Simulation summary

Crystal & Symmetry & Case & Method & Remark & Result & experiment \\
\hline
MnSbS2Cl & Pnma, #62 & - & r2SCAN+rVV10 shifted to the HSE06 gap & - & theoretical absorption onset relative to the band gap 0.29 eV; energy at which direct absorption first reaches 10 per micrometre 3.07 eV; coefficient of direct absorption for 589 nm light 0.00 per μm; ideal solar cell efficiency η (thickness L = 0.5 μm, direct absorption) 6.4 % & - \\
perovskite HoCrO3 & - & - & r2SCAN+U & - & Ho a-axis RMS displacement at 298 K 0.057 Å; RMS atomic displacement (Ho, b axis, 298 K) 0.064 Å; rms vibrational amplitude of holmium in the c direction at 298 K 0.063 Å; Cr a-axis RMS displacement at 298 K 0.052 Å; RMS atomic displacement (Cr, b axis, 298 K) 0.052 Å; rms vibrational amplitude of chromium in the c direction at 298 K 0.053 Å & - \\
half-Heusler ZrCoSb & F-43m & - & r2SCAN+D4 & - & length of lattice vector a 6.051 Å & a = 6.068 Å (MgAgAs type (half-Heusler)) \\
BaSr & Imma, #74 & - & DFT-r2SCAN & - & smallest strontium–strontium separation d_min 4.23 Å; shortest Ba–Sr bond length 4.29 Å & - \\
half-Heusler ZrIrAs & F-43m & - & DFT-r2SCAN & - & D_calc 10.37 g/cm3; formation energy ΔE_cp relative to the most competing phases -44 meV atom⁻¹; cohesive energy 6.29 eV atom⁻¹ & - \\
YZr2Rh2 & I4/mmm, #139 & - & DFT-r2SCAN & - & bulk modulus B_0 120 GPa & - \\
Co4Au5In & P4/mmm & on the lattice of Co4Pt5In & DFT-PBEsol & - & average distance from each atom to its closest neighbor 2.624 Å; mean distance d_avg of the 12 nearest atoms from the Au site 2.694 Å & - \\
ZrAgZn & P63/mmc & (21-30) surface & DFT-r2SCAN & - & vacuum work function 4.57 eV & - \\
amorphous Ge13Sb5Se82 & - & - & r2SCAN+rVV10 & a learned potential made the glass & harmonic phonon specific heat at 500 K 0.305 J g⁻¹ K⁻¹; harmonic phonon specific heat at 600 K 0.307 J g⁻¹ K⁻¹ & - \\
V5MoSb2 & P-4m2, #115 & - & DFT-r2SCAN & - & principal EFG component V_zz at the Mo site 1.06 ×10²¹ V/m²; EFG asymmetry parameter η at the Mo site 0.00; Mo NQCC (absolute value) 0.563 MHz; Mo NQR frequency ν_NQR (highest line) 0.169 MHz; principal EFG component V_zz at the Sb site 1.05 ×10²¹ V/m²; EFG asymmetry parameter η at the Sb site 0.31 & - \\
Ba2Au & P-3m1, #164 & - & r2SCAN+rVV10 & - & shortest Ba–Au bond length 3.25 Å & - \\
CsCN & R3m & - & DFT-r2SCAN & - & cell volume per atom 25.4 A^3/atom & - \\
CdZn3Mn4S8 & P-4, #81 & - & DFT-r2SCAN & - & formation energy from the elements -1.02 eV atom⁻¹ & - \\
Ba2SiTe4 & P21/m & - & r2SCAN+SOC & - & intrinsic thermopower at 600 K with a scattering rate proportional to the density of states 586 μV/K; intrinsic thermopower at 900 K with a scattering rate proportional to the density of states 329 μV/K & - \\
W3MoC4 & Cmm2, #35 & - & mBEEF & - & N(E) within ~0.2 eV of E_F 0.166 states/eV per atom & - \\
UPdBi2 & P4/nmm & - & DFT-PBEsol & - & magnetic moment 0.00 Bohr magnetons per atom & - \\